Q: What does r²SCAN give for CrNO4 (Cmcm)?
A: The volume of the conventional unit cell (Z = 4) is 326.8 Å³.

Task: estimate the LAK result for tetragonal CaLa$_2$AlO (P4/mmm).
Answer: conventional cell volume (Z = 1) 127.4 Å³